DFT results

Co2SbTe (P-6m2, No. 187)
functional: DFT (r2SCAN)
net moment: 2.7 μB/formula unit

NiPuBr6 (C2/m, No. 12)
functional: r²SCAN+U+rVV10
magnetic moment: 0.00 μB/formula unit

Zr4Al2S (I-42d, No. 122)
functional: DFT (r2SCAN)
net magnetic moment: 0.00 μB per formula unit

Li2YSi (Cmcm, No. 63)
functional: DFT (PBE)
magnetic moment: 0.00 μB/formula unit